Ni1 Sc1 Si3 (No. 65) was studied in r²SCAN, where its superconducting temperature at other mu star (0.10) equals 1.6 K and its superconducting temperature at other mu star (0.16) equals 0.31 K.
Nb3 Te2 (No. 139) was studied in PBEsol + spin-orbit coupling, where its superconducting temperature at other mu star (0.10) equals 0.96 K and its superconducting temperature at other mu star (0.16) equals 0.17 K.